When NiFe2 in Fm-3m is calculated with GGA-PBE, the unit-cell volume is 165.3 Å³, the number of formula units Z is 4 and the volume per atom is 13.78 Å³. We ran HSE03 on CuCoZnGa in F-43m and found that its unit-cell volume is 210.4 Å³, its number of atoms in the cell is 16 and its volume per atom is 13.15 Å³. We ran EAM (force field) on CoCuAl in Pm and found that its unit-cell volume is 162.4 Å³ and its number of atoms in the cell is 12. We ran GGA-PBEsol on TaNbP2 in P4/mmm and found that its unit-cell volume (4 atoms) is 63.17 Å³. When Ru3Al2B2 in Cmmm is calculated with GGA-PBEsol, the unit-cell volume (Z = 2) is 154.7 Å³. When RbO in Cmce is calculated with GGA-PBEsol, the unit-cell volume is 345.6 Å³ and the number of atoms in the cell is 16. When Cd2Zn4S5Te in P3 is calculated with r²SCAN, the unit-cell volume (Z = 1) is 272.9 Å³ and the volume per atom is 22.74 Å³. When Ca2SmPbN in P4/mmm is calculated with GGA-PBE, the unit-cell volume (Z = 1) is 119.5 Å³ and the volume per atom is 23.89 Å³. We ran r2SCAN+U on CuTi2MoO6 in Pmma and found that its unit-cell volume is 955.2 Å³ and its number of formula units Z is 8. When PtSnS in Pca2_1 is calculated with r²SCAN, the unit-cell volume (Z = 4) is 233.9 Å³. We ran r²SCAN on LaCuAgIn in F-43m and found that its unit-cell volume is 349.1 Å³ and its number of atoms in the cell is 16. We ran GGA-PBEsol on platinum(IV) sulfide (PtS2) in Pa-3 and found that its unit-cell volume is 196.8 Å³ and its number of formula units Z is 4.